{"compound": "orthorhombic SrY2S4", "space_group": "Pnma", "system": "lanthanum-on-strontium substitution (LaSr), Δμ at the growth limit of lowest defect ΔHf", "method": "r²SCAN with HSE06 band edges", "defect formation enthalpy with the Fermi energy at midgap [eV]": -1.02}
{"compound": "rhombohedral KTbS2", "space_group": "R-3m", "system": "nitrogen-on-sulfur substitution (NS), Δμ at the growth limit of lowest defect ΔHf", "method": "r²SCAN+rVV10 with HSE06 band edges", "defect formation enthalpy with the Fermi energy at midgap [eV]": 1.49}
{"compound": "kesterite Ag2ZnSnS4", "system": "lithium-on-zinc substitution (LiZn), Δμ at the growth limit of lowest defect ΔHf", "method": "r²SCAN with HSE06 band edges", "defect formation enthalpy with the Fermi energy at midgap [eV]": 0.16}
{"compound": "InN", "system": "oxygen-on-nitrogen substitution (ON), reservoirs: phases into which the host would decompose", "method": "r²SCAN with HSE06 band edges", "remark": "further charges may be stable; Its formation energy is below zero at every Fermi level, so either the crystal takes up this defect in bulk, or a competing phase that would limit it isn't listed", "defect formation enthalpy with the Fermi energy at midgap [eV]": -1.02}
{"compound": "rhombohedral MgZnSe2", "space_group": "R3m", "system": "selenium on the zinc site (SeZn), Δμ at the growth limit of lowest defect ΔHf", "method": "r²SCAN+rVV10 with HSE06 band edges", "defect formation enthalpy with the Fermi energy at midgap [eV]": 1.79}
{"compound": "MgBeSn2P4", "space_group": "I-4", "system": "Pr on Mg's site, in the growth that favours it most", "method": "r²SCAN with HSE06 band edges", "defect formation enthalpy with the Fermi energy at midgap [eV]": 2.29}
{"compound": "PbSnTe2", "space_group": "R3m", "system": "Sb on Sn's site, in the growth that favours it most", "method": "r²SCAN+rVV10 with HSE06 band edges", "remark": "further charges may be stable", "defect formation enthalpy with the Fermi energy at midgap [eV]": 0.43}
{"compound": "tetragonal Ag2InGaTe4", "space_group": "I-4", "system": "gallium on the indium site (GaIn), Δμ at the growth limit of lowest defect ΔHf", "method": "r²SCAN+rVV10 with HSE06 band edges", "defect formation enthalpy with the Fermi energy at midgap [eV]": 0.04}
{"compound": "rhombohedral MgAl2Se4", "space_group": "R-3m", "system": "nitrogen-on-selenium substitution (NSe), 6c site at fractional coordinates (0, 0, 0.12), growth optimized for forming this defect", "method": "r²SCAN+rVV10 with HSE06 band edges", "remark": "further charges may be stable", "defect formation enthalpy with the Fermi energy at midgap [eV]": 1.51}
{"compound": "orthorhombic TlLaGeSe4", "space_group": "Pbca", "system": "antimony-on-germanium substitution (SbGe), Δμ at the growth limit of lowest defect ΔHf", "method": "r²SCAN+rVV10 with HSE06 band edges", "remark": "further charges may be stable", "defect formation enthalpy with the Fermi energy at midgap [eV]": 1.04}
{"compound": "orthorhombic Ga2AlN3", "space_group": "Imm2", "system": "nitrogen on the aluminum site (NAl), Δμ at the growth limit of lowest defect ΔHf", "method": "r²SCAN with HSE06 band edges", "defect formation enthalpy with the Fermi energy at midgap [eV]": 8.83}
{"compound": "tetragonal Hg2GeSiAs4", "space_group": "I-4", "system": "silicon on the germanium site (SiGe), Δμ at the growth limit of lowest defect ΔHf", "method": "r²SCAN+rVV10 with HSE06 band edges", "defect formation enthalpy with the Fermi energy at midgap [eV]": -0.02}
{"compound": "orthorhombic Cs2SO4", "space_group": "Pnma", "system": "sodium-on-cesium substitution (NaCs), 4c site at fractional coordinates (0.01, 0.25, 0.2), growth optimized for forming this defect", "method": "r²SCAN with HSE06 band edges", "defect formation enthalpy with the Fermi energy at midgap [eV]": 0.54}
{"compound": "rhombohedral MgZrN2", "space_group": "R-3m", "system": "magnesium vacancy (VMg), Δμ at the growth limit of lowest defect ΔHf", "method": "r²SCAN with HSE06 band edges", "remark": "further charges may be stable", "defect formation enthalpy with the Fermi energy at midgap [eV]": 3.80}
{"compound": "cubic Ga8SbAs7", "space_group": "F-43m", "system": "arsenic on the antimony site (AsSb), Δμ at the growth limit of lowest defect ΔHf", "method": "r²SCAN with HSE06 band edges", "remark": "Its formation energy is below zero at every Fermi level, so either the crystal takes up this defect in bulk, or a competing phase that would limit it isn't listed", "defect formation enthalpy with the Fermi energy at midgap [eV]": -0.36}
{"compound": "2H delafossite CuAlO2", "system": "chromium-on-copper substitution (CrCu), Δμ at the growth limit of lowest defect ΔHf", "method": "r²SCAN with HSE06 band edges", "defect formation enthalpy with the Fermi energy at midgap [eV]": 3.43}
{"compound": "monoclinic InGa3O6", "space_group": "Cm", "system": "oxygen vacancy (VO), Wyckoff site 2a, (x, y, z) = (0.31, 0, 0.41), atomic chemical potentials minimizing the defect formation energy", "method": "r²SCAN with HSE06 band edges", "remark": "further charges may be stable; The perfect crystal gains by a distortion that a defect or a carrier set off in another calculation, so it is probably unstable at 0 K, and these numbers are for the undistorted form", "defect formation enthalpy with the Fermi energy at midgap [eV]": -1.24}
{"compound": "monoclinic La2GaN3", "space_group": "C2/c", "system": "silicon-on-gallium substitution (SiGa), reservoirs: phases into which the host would decompose", "method": "r²SCAN with HSE06 band edges", "defect formation enthalpy with the Fermi energy at midgap [eV]": -0.50}
{"compound": "MnAlSi", "space_group": "I4mm", "system": "interstitial H, in the growth that favours it most", "method": "r²SCAN with HSE06 band edges", "defect formation enthalpy with the Fermi energy at midgap [eV]": 1.44}
{"compound": "orthorhombic BaAu2P4", "space_group": "Fddd", "system": "gold vacancy (VAu), Δμ at the growth limit of lowest defect ΔHf", "method": "r²SCAN with HSE06 band edges", "defect formation enthalpy with the Fermi energy at midgap [eV]": 0.77}
{"compound": "tetragonal Nd2Ti2O5S2", "space_group": "I4/mmm", "system": "oxygen vacancy (VO), 8g site at (0, 0.5, 0.1), under growth conditions most favorable to the defect", "method": "r²SCAN with HSE06 band edges", "remark": "further charges may be stable", "defect formation enthalpy with the Fermi energy at midgap [eV]": 0.10}
{"compound": "monoclinic AgMgGaSe3", "space_group": "Cm", "system": "fluorine-on-selenium substitution (FSe), Wyckoff site 2a, (x, y, z) = (0.5, 0, 0.72), atomic chemical potentials minimizing the defect formation energy", "method": "r²SCAN+rVV10 with HSE06 band edges", "defect formation enthalpy with the Fermi energy at midgap [eV]": 1.80}
{"compound": "emplectite BiCuS2", "system": "bismuth on the copper site (BiCu), Δμ at the growth limit of lowest defect ΔHf", "method": "r²SCAN+rVV10 with HSE06 band edges", "remark": "further charges may be stable", "defect formation enthalpy with the Fermi energy at midgap [eV]": 1.59}
{"compound": "AlN", "space_group": "Fm-3m", "system": "N on Al's site, in the growth that favours it most", "method": "r²SCAN with HSE06 band edges", "defect formation enthalpy with the Fermi energy at midgap [eV]": 6.60}